DFT results

Task: estimate the HSE result for a P-on-O substitution in amorphous O0.6Ga0.4 (remark: this method failed its lab check; a learned potential made the glass).
Answer: site-to-site standard deviation of the ε(+1/0) transition level relative to the valence band maximum 0.49 eV, site-to-site standard deviation of the ε(0/-1) transition level relative to the valence band maximum 0.21 eV and site-to-site standard deviation of the ε(+1/-1) transition level relative to the valence band maximum 0.32 eV

Task: estimate the HSE result for Ti on Hf's site in amorphous HfO2 (remark: this method failed its lab check; a learned potential made the glass).
Answer: site-to-site standard deviation of the ε(0/-1) transition level relative to the valence band maximum 0.18 eV and site-to-site standard deviation of the ε(-1/-2) transition level relative to the valence band maximum 0.17 eV

Task: estimate the HSE result for Hf on Ti's site in amorphous TiO2 (remark: this method failed its lab check; a learned potential made the glass; the carrier often lies away from the defect).
Answer: site-to-site standard deviation of the ε(0/-1) transition level relative to the valence band maximum 0.09 eV

Q: What does HSE give for electrons trapped by the film itself in amorphous N-Si (42.9 at.% Si, balance N) (remark: this method failed its lab check in oxides; a learned potential made the glass)?
A: The site-to-site standard deviation of the ε(0/-1) transition level relative to the valence band maximum is 0.23 eV, the site-to-site standard deviation of the ε(-1/-2) transition level relative to the valence band maximum is 0.29 eV and the site-to-site standard deviation of the ε(0/-2) transition level relative to the valence band maximum is 0.24 eV.